With r2SCAN+rVV10, we obtain for Te3SeO8(001) [P-1] covered by BN(0001) [P63/mmc] a work per unit area to separate the interface into two free surfaces of 0.27 J/m2, a smallest cross-interface atomic separation of 2.92 Å and an interface dipole (ID) of -0.06 eV.
With r2SCAN+rVV10, we obtain for RuSi(100) [P213] covered by Ag(100) [Fm-3m] (remark: this method failed a lab check: work of separation) a work per unit area to separate the interface into two free surfaces of 2.31 J/m2.
With r2SCAN+rVV10, we obtain for GeTe(110) [Fm-3m] covered by CaZrO3(010) [Pnma] a work per unit area to separate the interface into two free surfaces of 0.680 J/m2, a smallest cross-interface atomic separation of 1.88 Å and an interface dipole (ID) of -1.23 eV.
With r2SCAN+rVV10, we obtain for LaAlO3(110) [Pm-3m] covered by AlSb(110) [F-43m] a work per unit area to separate the interface into two free surfaces of 0.83 J/m2, a smallest cross-interface atomic separation of 1.75 Å and an interface dipole (ID) of 0.88 eV.
With r2SCAN+rVV10, we obtain for Ca4Sb2O(001) [I4/mmm] covered by ScAlN2(010) [Pmc21] [wurtzite (10-10)] a work per unit area to separate the interface into two free surfaces of 1.08 J/m2, a smallest cross-interface atomic separation of 2.52 Å and an interface dipole (ID) of -1.53 eV.
Calculations on Th2N2Te(101) [I4/mmm] covered by In4Sn3O12(001) [P-1] with r2SCAN+rVV10 yield a work per unit area to separate the interface into two free surfaces of 1.66 J/m2, a smallest cross-interface atomic separation of 2.08 Å and an interface dipole (ID) of 2.23 eV.
Calculations on CaMg2As2(0001) [P-3m1] covered by CdSe(0001)A [P63mc] with r2SCAN+rVV10 yield a work per unit area to separate the interface into two free surfaces of 1.09 J/m2, a smallest cross-interface atomic separation of 2.65 Å and an interface dipole (ID) of 0.785 eV.
Calculations on MgCN2(01-12) [R-3m] covered by Zr(10-10) [P63/mmc] with r2SCAN+rVV10 (remark: this method failed a lab check: work of separation) yield a work per unit area to separate the interface into two free surfaces of 2.16 J/m2.
Calculations on AlAsO4(0001) [P3121] covered by Ir(111) [Fm-3m] with r2SCAN+rVV10 (remark: this method failed a lab check: work of separation) yield a work per unit area to separate the interface into two free surfaces of 1.08 J/m2.
Calculations on Cs2TeCl6(110) [Fm-3m] covered by ZnSnSb2(110) [I-42d] with r2SCAN+rVV10 yield a work per unit area to separate the interface into two free surfaces of 0.18 J/m2, a smallest cross-interface atomic separation of 2.49 Å and an interface dipole (ID) of 0.20 eV.
With r2SCAN+rVV10, we obtain for AlAs(110) [F-43m] covered by BeSe(110) [F-43m] a work per unit area to separate the interface into two free surfaces of 0.18 J/m2, a smallest cross-interface atomic separation of 2.25 Å and an interface dipole (ID) of -0.16 eV.
Calculations on Bi2O3(11-1) [P21/c] covered by SnS2(0001) [P-3m1] with r2SCAN+rVV10 yield a work per unit area to separate the interface into two free surfaces of 0.301 J/m2, a smallest cross-interface atomic separation of 3.24 Å and an interface dipole (ID) of 0.355 eV.
With r2SCAN+rVV10, we obtain for Bi2Te2Se(0001) [R-3m] covered by LaN(100) [Fm-3m] a work per unit area to separate the interface into two free surfaces of 0.57 J/m2 and a smallest cross-interface atomic separation of 3.15 Å.
With r2SCAN+rVV10, we obtain for K3As(0001) [P63/mmc] covered by Al5C3N(0001) [P63/mmc] a work per unit area to separate the interface into two free surfaces of 0.274 J/m2, a smallest cross-interface atomic separation of 3.44 Å and an interface dipole (ID) of 0.448 eV.
Calculations on InBr(111) [Cmcm] covered by RbHoO2(10-14) [R-3m] with r2SCAN+rVV10 yield a work per unit area to separate the interface into two free surfaces of 0.704 J/m2, a smallest cross-interface atomic separation of 2.19 Å and an interface dipole (ID) of -1.75 eV.
Calculations on WN(10-10) [P-6m2] covered by Pt3Te4(0001) [R-3m] with r2SCAN+rVV10 yield a work per unit area to separate the interface into two free surfaces of 0.48 J/m2, a smallest cross-interface atomic separation of 3.05 Å and a contact potential Vc of -0.30 eV.
Calculations on RuAl2(001) [Fddd] covered by BaWO4(001) [I41/a] with r2SCAN+rVV10 yield a work per unit area to separate the interface into two free surfaces of 0.76 J/m2, a smallest cross-interface atomic separation of 1.92 Å and an interface dipole (ID) of -1.44 eV.
Calculations on P6/mmm TaB2(0001) on P4/mmm MnPd(110) with r2SCAN+rVV10 yield a work per unit area to separate the interface into two free surfaces of 4.45 J/m2, a smallest cross-interface atomic separation of 2.67 Å and a contact potential Vc of 0.70 eV.
Calculations on GeTe(100) [Fm-3m] covered by PdSe2(001) [Pbca] with r2SCAN+rVV10 yield a work per unit area to separate the interface into two free surfaces of 0.514 J/m2, a smallest cross-interface atomic separation of 2.95 Å and an interface dipole (ID) of 0.414 eV.
Calculations on HfSe2(0001) [P-3m1] covered by SrPd2(111) [Fd-3m] with r2SCAN+rVV10 (remark: this method failed a lab check: work of separation) yield a work per unit area to separate the interface into two free surfaces of 1.24 J/m2.
Calculations on YPt3(111) [Pm-3m] covered by CuAu3(111) [Pm-3m] with r2SCAN+rVV10 yield a work per unit area to separate the interface into two free surfaces of 3.28 J/m2, a smallest cross-interface atomic separation of 2.73 Å and a contact potential Vc of 0.67 eV.
With r2SCAN+rVV10, we obtain for ScNiSb(110) [F-43m] covered by SrO(100) [Fm-3m] a work per unit area to separate the interface into two free surfaces of 0.945 J/m2, a smallest cross-interface atomic separation of 2.02 Å and an interface dipole (ID) of -2.63 eV.
Calculations on Ta2Se(001) [P4/nmm] covered by Au(100) [Fm-3m] with r2SCAN+rVV10 yield a work per unit area to separate the interface into two free surfaces of 0.873 J/m2, a smallest cross-interface atomic separation of 2.65 Å and a contact potential Vc of 1.38 eV.
With r2SCAN+rVV10, we obtain for LiTl(100) [Pm-3m] covered by Pd3Te2(010) [Cmcm] a work per unit area to separate the interface into two free surfaces of 2.08 J/m2, a smallest cross-interface atomic separation of 2.51 Å and a contact potential Vc of 1.82 eV.